DFT results

Calculations on zirconium nitride bromide (ZrNBr) (Pmmn, orthorhombic) with MACE-MPA-0+D3(BJ) (machine-learned potential) yield a volume of the unit cell (Z = 2) of 126.7 Å³.